Calculated properties

Crystal, Symmetry, Theory, Reflectivity for light of wavelength 450 nm [%], Reflectivity for light of wavelength 550 nm [%], Reflectivity for light of wavelength 633 nm [%], Reflectivity for light of wavelength 650 nm [%]
ScHfZnAl, P4mm, r2SCAN, 57, 57, 57, 58
Sc2TiRh3, P4/mmm, r2SCAN, 41, 39, 49, 51
D023-vanadium trialuminide, -, r2SCAN, 52, 53, 53, 52
Nb2V3Ru, R-3m, r2SCAN, 59, 63, 64, 63
CaY3Zn2, P4/mmm, r2SCAN, 45, 54, 56, 56
Sr6Ag5Ga, Immm, r2SCAN, 50, 40, 41, 43
Zr2RhAu3, P4mm, r2SCAN, 53, 47, 48, 48
Sc5Ir2Ga5, Immm, r2SCAN, 49, 50, 51, 51
Ca2Pd2Al3, C2/m, r2SCAN, 48, 52, 59, 60
Ca4MgPd3, I4/mcm, r2SCAN, 46, 57, 64, 65
La3CuAg2In3, P-62m, r2SCAN, 50, 58, 58, 59
Sc2Ru6BC, Fm-3m, r2SCAN, 55, 41, 43, 44
Mg2AgAu3, P4/mmm, r2SCAN, 81, 85, 85, 85
Ca2RuPt3Si4, P-4m2, r2SCAN, 52, 59, 58, 58
Y2Pd2In, C2/c, r2SCAN, 40, 54, 63, 64
WMoTeS3, P3m1, r²SCAN+rVV10, 44, 39, 39, 39
CrCoNiGa, F-43m, r2SCAN, 48, 60, 56, 55
TaPd2Zn, P4/mmm, r2SCAN, 50, 57, 61, 62
Zr3Ir2Pd, Cmmm, r2SCAN, 38, 49, 61, 62
BaNi2Al3, Cmcm, r2SCAN, 48, 48, 49, 49
MgTiCu4Al2, P4/mmm, r2SCAN, 50, 49, 54, 55
LaYRu4P4, P4/mmm, r2SCAN, 44, 44, 41, 42
Sr2CaLaS4, P2/m, r²SCAN+rVV10, 11, 7, 6, 6
Hf4GaGe, I422, r2SCAN, 43, 42, 43, 44